Within DFT-LDA, L12 ZrAl3 [#221] is found to have a cell volume of 65.80 Å³ and a number of formula units Z of 1.